First-principles data

Task: estimate the r²SCAN with spin–orbit coupling result for holes in tantalum boride Ta₃B₂ [P4/mbm] (remark: The undoped crystal's own electrons and holes change the coefficient by 10 μV/K or more up to 10²¹ per cm³ at 300 K, up to 10²¹ at 600 K and up to 10²¹ at 900 K, and the second set's often at heavier doping and lower temperature too. Those values hang on the overlap, and on giving electrons and holes the same relaxation time. r2SCAN can close a real gap).
Answer: peak thermoelectric power factor per relaxation time at 300 K 0.92 ×10¹⁰ W/(m K² s), peak thermoelectric power factor per relaxation time at 600 K 4.5 ×10¹⁰ W/(m K² s) and peak thermoelectric power factor per relaxation time at 900 K 9.2 ×10¹⁰ W/(m K² s)

Task: estimate the r²SCAN with spin–orbit coupling result for holes in Sb2TeS5 [Cmcm] (remark: The undoped crystal's own electrons and holes change the coefficient by 10 μV/K or more up to 10¹⁹ per cm³ at 600 K and up to 10²⁰ at 900 K, and the second set's often at heavier doping and lower temperature too. Those values, of which some even have their sign reversed, hang on the gap, and on giving electrons and holes the same relaxation time. r2SCAN usually makes a gap too narrow).
Answer: peak thermoelectric power factor per relaxation time at 300 K 21 ×10¹⁰ W/(m K² s), peak thermoelectric power factor per relaxation time at 600 K 35 ×10¹⁰ W/(m K² s) and peak thermoelectric power factor per relaxation time at 900 K 46 ×10¹⁰ W/(m K² s)